| Crystal | Symmetry | Functional | d_interlayer (bulk) [Å] | Distance of closest approach between atoms of different layers [Å] |
|---|---|---|---|---|
| Sn3BiS6 | P21/m, no. 11 | r²SCAN+rVV10 | 8.69 | 3.14 |